DFT results

1. monoclinic Al(SeH)Se (Pm, #6): r2SCAN+rVV10 E(VB) − E(VB−1) 0.01 eV
2. rhombohedral SrCu$_{2}$Zn (R-3m, #166): r²SCAN interband imaginary permittivity ε″ at 0.5 eV 72, interband imaginary permittivity ε″ at 0.75 eV 28, interband imaginary permittivity ε″ at 1 eV 25, interband imaginary permittivity ε″ at 1.25 eV 12, interband imaginary permittivity ε″ at 1.5 eV 7.1, interband imaginary permittivity ε″ at 2 eV 4.4
3. K2Pu3O8(SeO3)2 (P-1): r2SCAN+U magnetic polarization J 0.20 T
4. Y8IrZn2 (C2/m): r²SCAN closest Y–Zn contact distance 2.82 Å, closest Y–Ir contact distance 2.88 Å
5. triclinic C$_{30}$H$_{34}$ (P-1, #2): r2SCAN+rVV10 single-crystal elastic constant C45 -0.8 GPa, single-crystal elastic constant C46 3.0 GPa, single-crystal elastic constant C56 0.6 GPa
6. tetragonal Pd$_{5}$AgBi (P4/mmm, #123): r²SCAN Pd 4d projected DOS at the Fermi level (states/eV per Pd atom) 0.50, Ag 4d projected DOS at the Fermi level (states/eV per Ag atom) 0.14, Bi 6s projected DOS at the Fermi level (states/eV per Bi atom) 0.083, Bi 6p projected DOS at the Fermi level (states/eV per Bi atom) 0.53
7. BaIr2P2 (I4/mmm), on the lattice of BaIr2As2: HSE06 N(E) within ~0.2 eV of E$_{F}$ 0.432 states/eV per atom
8. tetragonal Ti$_{2}$WSn (P4/mmm, #123): r²SCAN unscreened intraband plasma energy 2.97 eV, smallest eigenvalue of the unscreened plasma frequency tensor 2.74 eV, lowest plasmon frequency 18.01 eV, solar absorptance of an opaque sample 44 %, luminous transmittance of a 10 nm thick film 18 %, hyperbolic spectral bandwidth Δ(ħω) 0.00 eV
9. monoclinic Sr$_{2}$Ca$_{4}$Te$_{3}$Se$_{3}$ (C2/m, #12): MACE-MPA-0 (machine-learned potential) bulk elastic modulus 38 GPa
10. monoclinic YSc$_{2}$In$_{3}$Se$_{6}$ (C2/m, #12): r2SCAN and r2SCAN+rVV10 highest polar LO phonon frequency 277 cm^-1
11. tetragonal Be$_{2}$SeS (P-4m2, #115), 600 K: r²SCAN a-axis lattice thermal conductivity of a single 100 nm grain 20 W/m-K, lattice thermal conductivity κ$_{L}$ of an individual 100 nm crystallite along the b axis 20 W/m-K, phonon thermal conductivity in the c direction inside one 100 nm grain 12 W/m-K
12. cubic ScAs(100) on top of tetragonal RbAlF$_{4}$(001): r2SCAN+rVV10 shortest nearest-neighbour distance across the interface 3.64 Å, potential step due to the interface dipole 0.29 eV